Crystal & Space group & Method & Volume of the conventional unit cell [Å³] & Number of atoms in the cell \\
\hline
Y$_{3}$NaS$_{3}$TeSe & P$\bar{6}$ & PET-OMat-S (machine-learned potential) & 348.8 & 9 \\